r2SCAN predicts that TiNb(PO4)3 (titanium niobium phosphate) (R3c) has a largest linear electro-optic coefficient of 0.54 pm/V, a largest EO figure of merit n³r of 3.60 pm/V and a largest n³r divided by the dielectric constant along the field of 0.28 pm/V.
r2SCAN gives LaN3V (P1) a largest linear electro-optic coefficient of 9.91 pm/V, a largest EO figure of merit n³r of 354 pm/V and a largest n³r divided by the dielectric constant along the field of 14.4 pm/V.
r2SCAN gives CsLaO12P4 (P21) a largest linear electro-optic coefficient of 1.86 pm/V, a largest EO figure of merit n³r of 7.02 pm/V and a largest n³r divided by the dielectric constant along the field of 0.94 pm/V.
r2SCAN predicts that Lu2(CN2)3 (lutetium carbodiimide) (R32) has a largest linear electro-optic coefficient of 3.85 pm/V, a largest EO figure of merit n³r of 18.8 pm/V and a largest n³r divided by the dielectric constant along the field of 3.71 pm/V.
r2SCAN and r2SCAN+rVV10 gives ZnIn2Te4 (I-4) a largest linear electro-optic coefficient of 6.22 pm/V, a largest EO figure of merit n³r of 161 pm/V and a largest n³r divided by the dielectric constant along the field of 13.8 pm/V.
r2SCAN gives La3Y13O24 (C2) a largest linear electro-optic coefficient of 0.51 pm/V, a largest EO figure of merit n³r of 3.84 pm/V and a largest n³r divided by the dielectric constant along the field of 0.28 pm/V.
r2SCAN predicts that ordered Mg0.5Zn0.5O (P3m1) has a largest linear electro-optic coefficient of 1.78 pm/V, a largest EO figure of merit n³r of 12.5 pm/V and a largest n³r divided by the dielectric constant along the field of 1.19 pm/V.
r2SCAN and r2SCAN+rVV10 gives MgCdSn2P4 (I-4) a largest linear electro-optic coefficient of 3.71 pm/V, a largest EO figure of merit n³r of 103 pm/V and a largest n³r divided by the dielectric constant along the field of 8.79 pm/V.